Simulation summary

We ran r²SCAN + SOC on BaGe2P2 [P42mc] (remark: The undoped crystal's own electrons and holes change the coefficient by 10 μV/K or more up to 10¹⁸ per cm³ at 900 K, and the second set's often at heavier doping and lower temperature too. Those values hang on the gap, and on giving electrons and holes the same relaxation time. r2SCAN usually makes a gap too narrow. HSE06 gives these bands a gap of 1.25 eV) and found that its undoped thermopower S at 600 K with relaxation time inversely proportional to the DOS is 488 μV/K and its undoped thermopower S at 900 K with relaxation time inversely proportional to the DOS is 321 μV/K.